compound	symmetry	theory	result
Ga₈Te₅SeS₂	Pm, #6	rev-vdW-DF2	unit cell volume 446.9 Å³; number of formula units Z 1; volume per atom 27.93 Å³
TlF3	R-3c	r2SCAN meta-GGA	unit cell volume (hexagonal axes, Z = 6) 376.3 Å³
ScS₂	C2/m, #12	r2SCAN meta-GGA	unit cell volume 236.1 Å³; number of formula units Z 4
Cr₂AlGa₂La₃O₁₂	I4₁/acd, #142	r2SCAN meta-GGA	unit cell volume 2006 Å³; number of atoms in the cell 160